Simulation summary

LaNb2Al4 (space group #139) by MACE-MPA-0 (machine-learned potential) -> elastic constant C44 51.60 GPa, Hill-averaged Poisson ratio 0.266, longitudinal sound velocity v_l (polycrystalline) 5.879 km s⁻¹, v_t (polycrystal) 3.319 km s⁻¹, Debye temperature Θ_D from the average sound velocity 408.8 K
Mo6Al7 (space group #166) by PET-OMat-S (machine-learned potential) -> elastic constant C44 70.74 GPa, Hill-averaged Poisson ratio 0.263, longitudinal sound velocity v_l (polycrystalline) 6.601 km s⁻¹, v_t (polycrystal) 3.743 km s⁻¹, Debye temperature Θ_D from the average sound velocity 502.0 K
WPd4 (space group #139) by DFT-HSE06 -> elastic constant C44 99.93 GPa, Hill-averaged Poisson ratio 0.324, longitudinal sound velocity v_l (polycrystalline) 4.786 km s⁻¹, v_t (polycrystal) 2.442 km s⁻¹, Debye temperature Θ_D from the average sound velocity 330.6 K
Al5SiS4 (space group #87) by PET-OMAD-S (machine-learned potential) -> elastic constant C44 36.76 GPa, Hill-averaged Poisson ratio 0.241, longitudinal sound velocity v_l (polycrystalline) 6.181 km s⁻¹, v_t (polycrystal) 3.609 km s⁻¹, Debye temperature Θ_D from the average sound velocity 465.3 K
BaGaSiF (space group #129) by PET-MAD-S 1.6 (machine-learned potential) -> elastic constant C44 28.28 GPa, Hill-averaged Poisson ratio 0.308, longitudinal sound velocity v_l (polycrystalline) 4.133 km s⁻¹, v_t (polycrystal) 2.179 km s⁻¹, Debye temperature Θ_D from the average sound velocity 259.3 K
HfFeSi (space group #129) by MACE-MPA-0 (machine-learned potential) -> elastic constant C44 61.95 GPa, Hill-averaged Poisson ratio 0.315, longitudinal sound velocity v_l (polycrystalline) 4.938 km s⁻¹, v_t (polycrystal) 2.566 km s⁻¹, Debye temperature Θ_D from the average sound velocity 346.9 K
Na3LuBr6 (space group #146) by PET-MAD-S 1.6+D3(BJ) (machine-learned potential) -> elastic constant C44 11.36 GPa, Hill-averaged Poisson ratio 0.313, longitudinal sound velocity v_l (polycrystalline) 2.831 km s⁻¹, v_t (polycrystal) 1.478 km s⁻¹, Debye temperature Θ_D from the average sound velocity 159.7 K
Hg3ZnSeSTe2 (space group #156), 1/1 superlattice by DFT-PBEsol -> elastic constant C44 12.67 GPa, highest Γ-point phonon frequency of the simulation cell 258.9 cm⁻¹, Hill-averaged Poisson ratio 0.360, longitudinal sound velocity v_l (polycrystalline) 3.071 km s⁻¹, v_t (polycrystal) 1.437 km s⁻¹, Debye temperature Θ_D from the average sound velocity 156.5 K
Nb2IrZn (space group P4/mmm) by SevenNet-0 (machine-learned potential) (remark: doubtful: it relaxed to a cell whose proportions differ from the given one's by over 8%) -> elastic constant C44 52.13 GPa, Hill-averaged Poisson ratio 0.430, longitudinal sound velocity v_l (polycrystalline) 4.100 km s⁻¹, v_t (polycrystal) 1.433 km s⁻¹, Debye temperature Θ_D from the average sound velocity 190.5 K
Au5NiAs (space group #123) by MACE-MPA-0 (machine-learned potential) -> elastic constant C44 22.01 GPa, highest Γ-point phonon frequency of the simulation cell 153.6 cm⁻¹, Hill-averaged Poisson ratio 0.400, longitudinal sound velocity v_l (polycrystalline) 2.962 km s⁻¹, v_t (polycrystal) 1.211 km s⁻¹, Debye temperature Θ_D from the average sound velocity 154.8 K
Rb2TeO4 (space group #139) by SevenNet-l3i5 (machine-learned potential) -> elastic constant C44 15.47 GPa, Hill-averaged Poisson ratio 0.191, longitudinal sound velocity v_l (polycrystalline) 3.972 km s⁻¹, v_t (polycrystal) 2.456 km s⁻¹, Debye temperature Θ_D from the average sound velocity 311.5 K
Ti4PdAg3 (space group #123) by MACE-MPA-0 (machine-learned potential) -> elastic constant C44 69.85 GPa, Hill-averaged Poisson ratio 0.363, longitudinal sound velocity v_l (polycrystalline) 4.741 km s⁻¹, v_t (polycrystal) 2.198 km s⁻¹, Debye temperature Θ_D from the average sound velocity 287.9 K
YCuSi (space group #129) by PET-OMat-S (machine-learned potential) -> elastic constant C44 57.97 GPa, Hill-averaged Poisson ratio 0.244, longitudinal sound velocity v_l (polycrystalline) 5.477 km s⁻¹, v_t (polycrystal) 3.186 km s⁻¹, Debye temperature Θ_D from the average sound velocity 398.6 K
LiPbP (space group P4/nmm) by PET-OMAD-S+D3(BJ) (machine-learned potential) -> elastic constant C44 4.01 GPa, Hill-averaged Poisson ratio 0.376, longitudinal sound velocity v_l (polycrystalline) 3.220 km s⁻¹, v_t (polycrystal) 1.436 km s⁻¹, Debye temperature Θ_D from the average sound velocity 181.1 K
RbMg4SbBi2 (space group #123) by SevenNet-l3i5 (machine-learned potential) -> elastic constant C44 3.08 GPa, Hill-averaged Poisson ratio 0.363, longitudinal sound velocity v_l (polycrystalline) 2.338 km s⁻¹, v_t (polycrystal) 1.086 km s⁻¹, Debye temperature Θ_D from the average sound velocity 114.0 K
W3IrPt2 (space group #123) by DFT-PBEsol -> elastic constant C44 215.2 GPa, polarization-averaged intraband plasma energy 5.599 eV, ħω_p,ab 6.298 eV, unscreened plasma frequency along c 3.835 eV, directionally averaged resistivity–mean free path product 9.224 10⁻¹⁶ Ω m², ρλ perpendicular to the c-axis 7.471 10⁻¹⁶ Ω m²
In4TeSeS2 (space group #160) by PET-MAD-S 1.6+D3(BJ) (machine-learned potential) -> elastic constant C44 10.38 GPa, Hill-averaged Poisson ratio 0.277
Li2InGaSe4 (space group I-42m) by SevenNet-l3i5 (machine-learned potential) -> elastic constant C44 16.59 GPa, Hill-averaged Poisson ratio 0.314, longitudinal sound velocity v_l (polycrystalline) 3.491 km s⁻¹, v_t (polycrystal) 1.818 km s⁻¹, Debye temperature Θ_D from the average sound velocity 206.0 K
Pt4Si (space group #129) by SevenNet-0 (machine-learned potential) -> elastic constant C44 50.06 GPa, Hill-averaged Poisson ratio 0.406, longitudinal sound velocity v_l (polycrystalline) 4.115 km s⁻¹, v_t (polycrystal) 1.634 km s⁻¹, Debye temperature Θ_D from the average sound velocity 219.9 K
Rb2CdZnSb2 (space group #187) by BEEF-vdW -> elastic constant C44 9.36 GPa, Hill-averaged Poisson ratio 0.233, longitudinal sound velocity v_l (polycrystalline) 2.975 km s⁻¹, v_t (polycrystal) 1.755 km s⁻¹, Debye temperature Θ_D from the average sound velocity 171.7 K
Hf2ZrAgN (space group #123) by PET-OMat-S (machine-learned potential) -> elastic constant C44 65.65 GPa, Hill-averaged Poisson ratio 0.289, longitudinal sound velocity v_l (polycrystalline) 4.878 km s⁻¹, v_t (polycrystal) 2.658 km s⁻¹, Debye temperature Θ_D from the average sound velocity 340.2 K
CaAgAl4Ge2 (space group #166) by PET-OMat-S (machine-learned potential) -> elastic constant C44 32.80 GPa, Hill-averaged Poisson ratio 0.290, longitudinal sound velocity v_l (polycrystalline) 5.038 km s⁻¹, v_t (polycrystal) 2.741 km s⁻¹, Debye temperature Θ_D from the average sound velocity 331.1 K
Mn3CrRu4 (space group #229) by DFT-PBEsol -> elastic constant C44 160.5 GPa, largest atomic spin magnetic moment 2.977 Bohr magnetons, Hill-averaged Poisson ratio 0.312, longitudinal sound velocity v_l (polycrystalline) 6.265 km s⁻¹, v_t (polycrystal) 3.276 km s⁻¹, Debye temperature Θ_D from the average sound velocity 466.8 K
InAl2As2Bi (space group #156) by DFT-PBEsol -> elastic constant C44 23.37 GPa, Hill-averaged Poisson ratio 0.291, longitudinal sound velocity v_l (polycrystalline) 4.116 km s⁻¹, v_t (polycrystal) 2.235 km s⁻¹, Debye temperature Θ_D from the average sound velocity 246.1 K